{"compound": "CdZn7Se2Te6", "space_group": "Pmm2", "system": "v_Zn× (site 4 of 5), 32-atom simulation cell, with respect to the elemental phases", "method": "r²SCAN+D3(BJ)", "formation energy E_f [eV]": 2.78}
{"compound": "Y4AgZn", "space_group": "P4/mmm", "system": "neutral Y vacancy (next to 4 Zn), 24-atom cell, from the pure elements", "method": "r2SCAN meta-GGA", "formation energy E_f [eV]": 1.98}
{"compound": "Pd14CuBi", "space_group": "Amm2", "system": "Cu_Pd× (site 2 of 7), 32-atom simulation cell, with respect to the elemental phases", "method": "r2SCAN meta-GGA", "formation energy E_f [eV]": -0.26}
{"compound": "Ta2VN5", "space_group": "Cmcm", "system": "Va_N×, N-rich chemical potentials", "method": "r2SCAN meta-GGA", "formation energy E_f [eV]": -0.47}